First-principles data

* KNaVSe3 [C2/c]: r²SCAN+rVV10 n-type DOS effective mass 3.9 m₀, effective density of states in the conduction band at 300 K 1.9e+20 cm^-3, separation between the lowest conduction band and the next one of the same spin 0.04 eV, energy of the opposite-spin conduction band minimum above the CBM 0.82 eV, valence-band hole effective mass 1.1 m₀, effective hole mass for density of states calculations 1.2 m₀
* SrMg14MnO16 [Pmmm]: r²SCAN+U n-type DOS effective mass 0.36 m₀, effective density of states in the conduction band at 300 K 5.3e+18 cm^-3, separation between the lowest conduction band and the next one of the same spin 1.68 eV, valence-band hole effective mass 7.8 m₀, effective hole mass for density of states calculations 10 m₀, valence band effective density of states Nv at 300 K 8.3e+20 cm^-3
* CrAsTe [Pca21]: r2SCAN meta-GGA n-type DOS effective mass 1.4 m₀, effective density of states in the conduction band at 300 K 4.2e+19 cm^-3, separation between the lowest conduction band and the next one of the same spin 0.00 eV, energy of the opposite-spin conduction band minimum above the CBM 0.54 eV, valence-band hole effective mass 0.36 m₀, effective hole mass for density of states calculations 0.71 m₀
* Na2PdTe2 [Cmc21]: r²SCAN+rVV10 n-type DOS effective mass 1.9 m₀, effective density of states in the conduction band at 300 K 6.7e+19 cm^-3, gap to the next-higher conduction band 0.24 eV, valence-band hole effective mass 0.87 m₀, effective hole mass for density of states calculations 1.3 m₀, valence band effective density of states Nv at 300 K 3.6e+19 cm^-3
* CsErZnSe3 [Cmcm]: r²SCAN+rVV10 n-type DOS effective mass 0.84 m₀, effective density of states in the conduction band at 300 K 1.9e+19 cm^-3, gap to the next-higher conduction band 0.27 eV, valence-band hole effective mass 0.65 m₀, effective hole mass for density of states calculations 1.1 m₀, valence band effective density of states Nv at 300 K 3e+19 cm^-3
* Rb2MnTiS4 [Fddd]: r²SCAN+rVV10 n-type DOS effective mass 3.0 m₀, effective density of states in the conduction band at 300 K 1.3e+20 cm^-3, separation between the lowest conduction band and the next one of the same spin 0.28 eV, valence-band hole effective mass 3.2 m₀, effective hole mass for density of states calculations 5.1 m₀, valence band effective density of states Nv at 300 K 2.9e+20 cm^-3
* RbTl2GeS3 [C2/m]: r²SCAN+rVV10 n-type DOS effective mass 1.1 m₀, effective density of states in the conduction band at 300 K 2.8e+19 cm^-3, gap to the next-higher conduction band 0.41 eV, valence-band hole effective mass 1.6 m₀, effective hole mass for density of states calculations 3.7 m₀, valence band effective density of states Nv at 300 K 1.8e+20 cm^-3
* Li2MgH4 [Pbam]: r2SCAN meta-GGA n-type DOS effective mass 0.76 m₀, effective density of states in the conduction band at 300 K 1.7e+19 cm^-3, gap to the next-higher conduction band 0.54 eV, valence-band hole effective mass 0.85 m₀, effective hole mass for density of states calculations 0.95 m₀, valence band effective density of states Nv at 300 K 2.3e+19 cm^-3
* Cs2Pd3Te4 [Fmmm]: r²SCAN+rVV10 n-type DOS effective mass 1.3 m₀, effective density of states in the conduction band at 300 K 3.7e+19 cm^-3, gap to the next-higher conduction band 0.48 eV, valence-band hole effective mass 0.79 m₀, effective hole mass for density of states calculations 1.5 m₀, valence band effective density of states Nv at 300 K 4.7e+19 cm^-3
* PdC10N2H10Cl2 [P-1]: r²SCAN+rVV10 n-type DOS effective mass 12 m₀, effective density of states in the conduction band at 300 K 1e+21 cm^-3, gap to the next-higher conduction band 0.18 eV, effective hole mass for density of states calculations 24 m₀, valence band effective density of states Nv at 300 K 3e+21 cm^-3, E(VB) − E(VB−1) 0.07 eV
* TiIrCuSn [F-43m]: r2SCAN meta-GGA n-type DOS effective mass 4.8 m₀, effective density of states in the conduction band at 300 K 2.6e+20 cm^-3, gap to the next-higher conduction band 0.28 eV, valence-band hole effective mass 0.80 m₀, effective hole mass for density of states calculations 7.7 m₀, valence band effective density of states Nv at 300 K 5.4e+20 cm^-3
* RbAg2MnCl6 [P-1]: r²SCAN+U+rVV10 n-type DOS effective mass 15 m₀, effective density of states in the conduction band at 300 K 1.4e+21 cm^-3, separation between the lowest conduction band and the next one of the same spin 3.62 eV, valence-band hole effective mass 5.6 m₀, effective hole mass for density of states calculations 6.8 m₀, valence band effective density of states Nv at 300 K 4.5e+20 cm^-3
* Zn3BeSe4 [P-43m]: r2SCAN meta-GGA n-type DOS effective mass 0.16 m₀, effective density of states in the conduction band at 300 K 1.7e+18 cm^-3, gap to the next-higher conduction band 0.78 eV, valence-band hole effective mass 0.73 m₀, effective hole mass for density of states calculations 2.4 m₀, valence band effective density of states Nv at 300 K 9.5e+19 cm^-3
* LiGdS2 [R-3m]: r2SCAN meta-GGA n-type DOS effective mass 0.97 m₀, effective density of states in the conduction band at 300 K 2.4e+19 cm^-3, separation between the lowest conduction band and the next one of the same spin 0.03 eV, valence-band hole effective mass 1.1 m₀, effective hole mass for density of states calculations 2.9 m₀, valence band effective density of states Nv at 300 K 1.2e+20 cm^-3
* K2HgSiS4 [C2]: r²SCAN+rVV10 n-type DOS effective mass 0.90 m₀, effective density of states in the conduction band at 300 K 2.1e+19 cm^-3, gap to the next-higher conduction band 1.45 eV, valence-band hole effective mass 1.6 m₀, effective hole mass for density of states calculations 1.7 m₀, valence band effective density of states Nv at 300 K 5.3e+19 cm^-3
* Rb2Sr2WO6 [C2/m]: r2SCAN meta-GGA n-type DOS effective mass 1.2 m₀, effective density of states in the conduction band at 300 K 3.4e+19 cm^-3, gap to the next-higher conduction band 0.37 eV, valence-band hole effective mass 4.8 m₀, effective hole mass for density of states calculations 5.6 m₀, valence band effective density of states Nv at 300 K 3.4e+20 cm^-3
* Sr3As2 (tristrontium diarsenide) [Pnma]: r²SCAN+rVV10 n-type DOS effective mass 0.26 m₀, effective density of states in the conduction band at 300 K 3.3e+18 cm^-3, gap to the next-higher conduction band 0.05 eV, valence-band hole effective mass 0.98 m₀, effective hole mass for density of states calculations 1.3 m₀, valence band effective density of states Nv at 300 K 3.8e+19 cm^-3
* UNpO5 [C2/c]: r2SCAN meta-GGA n-type DOS effective mass 8.2 m₀, effective density of states in the conduction band at 300 K 5.9e+20 cm^-3, separation between the lowest conduction band and the next one of the same spin 0.00 eV, effective hole mass for density of states calculations 34 m₀, valence band effective density of states Nv at 300 K 4.9e+21 cm^-3, energy offset ΔE to the next same-spin valence band 0.00 eV
* CsMnSeBr6 [P1]: r²SCAN+U+rVV10 n-type DOS effective mass 2.7 m₀, effective density of states in the conduction band at 300 K 1.1e+20 cm^-3, separation between the lowest conduction band and the next one of the same spin 1.51 eV, valence-band hole effective mass 3.5 m₀, effective hole mass for density of states calculations 4.7 m₀, valence band effective density of states Nv at 300 K 2.6e+20 cm^-3
* Cd4Al6O12Se [I-43m]: r2SCAN meta-GGA n-type DOS effective mass 0.38 m₀, effective density of states in the conduction band at 300 K 5.8e+18 cm^-3, gap to the next-higher conduction band 2.81 eV, valence-band hole effective mass 22 m₀, effective hole mass for density of states calculations 32 m₀, valence band effective density of states Nv at 300 K 4.6e+21 cm^-3
* NaSmMgCl6 [P-31c]: r²SCAN+rVV10 n-type DOS effective mass 6.1 m₀, effective density of states in the conduction band at 300 K 3.7e+20 cm^-3, gap to the next-higher conduction band 0.00 eV, valence-band hole effective mass 2.6 m₀, effective hole mass for density of states calculations 4.7 m₀, valence band effective density of states Nv at 300 K 2.6e+20 cm^-3
* Co(BC4N4)2·2H2O [C2]: r²SCAN+rVV10 n-type DOS effective mass 15 m₀, effective density of states in the conduction band at 300 K 1.4e+21 cm^-3, separation between the lowest conduction band and the next one of the same spin 0.00 eV, energy of the opposite-spin conduction band minimum above the CBM 1.93 eV, effective hole mass for density of states calculations 16 m₀, valence band effective density of states Nv at 300 K 1.6e+21 cm^-3
* SrZn2F6 [C2/m]: r2SCAN meta-GGA n-type DOS effective mass 0.56 m₀, effective density of states in the conduction band at 300 K 1e+19 cm^-3, gap to the next-higher conduction band 3.36 eV, valence-band hole effective mass 7.3 m₀, effective hole mass for density of states calculations 14 m₀, valence band effective density of states Nv at 300 K 1.3e+21 cm^-3
* RbCuBeSe2 [Cmme]: r2SCAN meta-GGA n-type DOS effective mass 0.50 m₀, effective density of states in the conduction band at 300 K 8.9e+18 cm^-3, gap to the next-higher conduction band 0.19 eV, valence-band hole effective mass 0.71 m₀, effective hole mass for density of states calculations 1.3 m₀, valence band effective density of states Nv at 300 K 3.5e+19 cm^-3